| Crystal | Symmetry | Functional | Unit cell volume (Z = 2) [Å³] |
|---|---|---|---|
| Al3Ni2 | I4/mmm | mBEEF | 124.0 |